{"formula": "Ag2Cl8PbPd", "sg": "#10", "xc": "r2SCAN+rVV10", "energy above hull [meV/atom]": 52, "cohesive energy [eV/atom]": 2.85, "states at Fermi level [per eV per atom]": 0.10, "unenhanced Sommerfeld coefficient [mJ/(mol K²)]": 2.6, "density [g/cm³]": 4.60, "formation energy with spin-orbit coupling [eV/atom]": -0.791}
{"formula": "TaTi", "sg": "#129", "xc": "PBEsol+DMFT", "electronic heat capacity coefficient γ [mJ/(mol K²)]": 10.374}
{"formula": "O5Ti2V", "sg": "#15", "xc": "harmonic phonons (r2SCAN+U, with PBEsol+U's Born charges)", "vibrational entropy at 298 K by r2SCAN+U [J/(mol K)]": 129.6, "harmonic heat capacity at 298 K by r2SCAN+U [J/(mol K)]": 149.6, "lowest phonon among the waves that double the cell (negative if imaginary) by r2SCAN+U [cm⁻¹]": 97, "ratio of the lowest phonon gap's upper edge to its lower (1 if there is no gap) by r2SCAN+U": 1, "highest phonon at Γ without the LO shift by r2SCAN+U [cm⁻¹]": 722, "most imaginary phonon (negative, or 0 if there is none) by r2SCAN+U [cm⁻¹]": 0}
{"formula": "LaIr2GeSi", "sg": "I4mm", "xc": "DFT (r2SCAN)", "energy above hull [meV/atom]": 0.0, "cohesive energy [eV/atom]": 6.35, "states at Fermi level [per eV per atom]": 0.31, "unenhanced Sommerfeld coefficient [mJ/(mol K²)]": 3.65, "density [g/cm³]": 11.4, "formation energy with spin-orbit coupling [eV/atom]": -0.984}
{"formula": "cubic langbeinite Cd2O12Rb2S3", "xc": "DFT (r2SCAN)", "isochoric heat capacity (50 K) [J/(mol K)]": 122, "isochoric heat capacity (100 K) [J/(mol K)]": 200, "isochoric heat capacity (200 K) [J/(mol K)]": 276, "isochoric heat capacity (298 K) [J/(mol K)]": 329, "isochoric heat capacity (600 K) [J/(mol K)]": 414, "isochoric heat capacity (1000 K) [J/(mol K)]": 448}
{"formula": "NiP2Zr2", "sg": "#194", "xc": "PBEsol+DMFT at 600 K with a fixed double counting", "magnetic ions' share of the states at the poorer edge of the gap by DMFT, taken as 0 if there is no gap or a wide band sets it [%]": 0.00, "electronic heat capacity coefficient by DMFT [mJ/(mol K²)]": 1.615}
{"formula": "Be8Mo3Os", "sg": "#156", "xc": "DFT (r2SCAN)", "energy above hull [meV/atom]": 0.0, "cohesive energy [eV/atom]": 4.98, "states at Fermi level [per eV per atom]": 0.26, "unenhanced Sommerfeld coefficient [mJ/(mol K²)]": 7.4, "density [g/cm³]": 7.55, "formation energy with spin-orbit coupling [eV/atom]": -0.363}
{"formula": "FeO6Y3", "sg": "#36", "xc": "r2SCAN+U", "isochoric heat capacity (50 K) [J/(mol K)]": 24, "isochoric heat capacity (100 K) [J/(mol K)]": 79, "isochoric heat capacity (200 K) [J/(mol K)]": 158, "isochoric heat capacity (298 K) [J/(mol K)]": 197, "isochoric heat capacity (600 K) [J/(mol K)]": 234, "isochoric heat capacity (1000 K) [J/(mol K)]": 244}
{"formula": "defect chalcopyrite Al2CdS4", "xc": "DFT (r2SCAN)", "isochoric heat capacity (50 K) [J/(mol K)]": 37.1, "isochoric heat capacity (100 K) [J/(mol K)]": 77.7, "isochoric heat capacity (200 K) [J/(mol K)]": 128.8, "isochoric heat capacity (298 K) [J/(mol K)]": 149.8, "isochoric heat capacity (600 K) [J/(mol K)]": 168.0, "isochoric heat capacity (1000 K) [J/(mol K)]": 172.2}
{"formula": "ordered W0.5Mo0.5Si", "sg": "#11", "xc": "PBEsol+DMFT", "electronic heat capacity coefficient γ [mJ/(mol K²)]": 0.548}
{"formula": "Ni2Ag2In5Bi", "sg": "P3m1", "xc": "PBEsol+DMFT", "electronic heat capacity coefficient γ [mJ/(mol K²)]": 13.81}
{"formula": "GaPd4Sc2Si", "sg": "#38", "xc": "DFT (r2SCAN)", "energy above hull [meV/atom]": 11, "cohesive energy [eV/atom]": 4.90, "states at Fermi level [per eV per atom]": 0.32, "unenhanced Sommerfeld coefficient [mJ/(mol K²)]": 6.08, "density [g/cm³]": 7.88}